Calculated properties

Within DFT-r2SCAN, Mg₃Rh₄B₂ [P2/m] is found to have a width of the hyperbolic region of 0.00 eV and an average interband dielectric loss factor ε″ over the 800–2500 nm band of 31. Within DFT-r2SCAN, Pt₂AuZn₆ [Immm] is found to have a width of the hyperbolic region of 0.00 eV and an average interband dielectric loss factor ε″ over the 800–2500 nm band of 28. Within DFT-r2SCAN, Mg₅Pt₄Ga [P4/mmm] is found to have a width of the hyperbolic region of 0.00 eV and an average interband dielectric loss factor ε″ over the 800–2500 nm band of 43. Ta₅Mo₂ [C2/m] was studied in DFT-r2SCAN, where its width of the hyperbolic region equals 0.00 eV and its average interband dielectric loss factor ε″ over the 800–2500 nm band equals 40. ErPtZn [Pnma] was studied in DFT-r2SCAN, where its width of the hyperbolic region equals 0.00 eV and its average interband dielectric loss factor ε″ over the 800–2500 nm band equals 41. Sc₃Rh₂In₃ [P6̄2m] was studied in DFT-r2SCAN, where its width of the hyperbolic region equals 0.00 eV and its average interband dielectric loss factor ε″ over the 800–2500 nm band equals 47. Ca2PdAu3Al4 [P-4m2] was studied in DFT-r2SCAN, where its width of the hyperbolic region equals 0.00 eV and its average interband dielectric loss factor ε″ over the 800–2500 nm band equals 48. Y₂Pd₅Au [Pbam] was studied in DFT-r2SCAN, where its width of the hyperbolic region equals 0.00 eV and its average interband dielectric loss factor ε″ over the 800–2500 nm band equals 5.2. Within DFT-r2SCAN, Y2CuS4 [P21/m] is found to have a width of the hyperbolic region of 1.37 eV and an average interband dielectric loss factor ε″ over the 800–2500 nm band of 0.28. Within DFT-r2SCAN, YCuAuSi₂ [I4̄m2] is found to have a width of the hyperbolic region of 0.02 eV and an average interband dielectric loss factor ε″ over the 800–2500 nm band of 25. NaZr₂AsTe₂ [R3̄m] was studied in r²SCAN+rVV10, where its width of the hyperbolic region equals 0.93 eV and its average interband dielectric loss factor ε″ over the 800–2500 nm band equals 5.1. Within DFT-r2SCAN, La2Zn3Ga [Fmmm] is found to have a width of the hyperbolic region of 0.00 eV and an average interband dielectric loss factor ε″ over the 800–2500 nm band of 32. Ir4Zn5Ga [C2/m] was studied in DFT-r2SCAN, where its width of the hyperbolic region equals 0.00 eV and its average interband dielectric loss factor ε″ over the 800–2500 nm band equals 39. Within DFT-r2SCAN, SrPdSn₂ [Cmcm] is found to have a width of the hyperbolic region of 0.00 eV and an average interband dielectric loss factor ε″ over the 800–2500 nm band of 20. SrZnIn₃ [I4mm] was studied in DFT-r2SCAN, where its width of the hyperbolic region equals 0.17 eV and its average interband dielectric loss factor ε″ over the 800–2500 nm band equals 24. Within DFT-r2SCAN, AgInSn [Cm] is found to have a width of the hyperbolic region of 0.00 eV and an average interband dielectric loss factor ε″ over the 800–2500 nm band of 69. Within DFT-r2SCAN, LaIn₂Sn₂ [Cmcm] is found to have a width of the hyperbolic region of 0.00 eV and an average interband dielectric loss factor ε″ over the 800–2500 nm band of 65. YMg₂Pt [Cmcm] was studied in DFT-r2SCAN, where its width of the hyperbolic region equals 0.00 eV and its average interband dielectric loss factor ε″ over the 800–2500 nm band equals 38. La₂ZnN₂ [I4/mmm] was studied in DFT-r2SCAN, where its width of the hyperbolic region equals 0.79 eV and its average interband dielectric loss factor ε″ over the 800–2500 nm band equals 16. CaMg2Zn [Cmcm] was studied in DFT-r2SCAN, where its width of the hyperbolic region equals 0.00 eV and its average interband dielectric loss factor ε″ over the 800–2500 nm band equals 36. LaNiPtGa₂ [P4/nmm] was studied in DFT-r2SCAN, where its width of the hyperbolic region equals 0.00 eV and its average interband dielectric loss factor ε″ over the 800–2500 nm band equals 40. Within DFT-r2SCAN, YAg₂Zn₂ [C2/m] is found to have a width of the hyperbolic region of 0.00 eV and an average interband dielectric loss factor ε″ over the 800–2500 nm band of 33. Ag3Ga2Al2 [C2/m] was studied in DFT-r2SCAN, where its width of the hyperbolic region equals 0.00 eV and its average interband dielectric loss factor ε″ over the 800–2500 nm band equals 39. Within DFT-r2SCAN, Ni₄Zn₃Ga [Pmma] is found to have a width of the hyperbolic region of 0.00 eV and an average interband dielectric loss factor ε″ over the 800–2500 nm band of 27.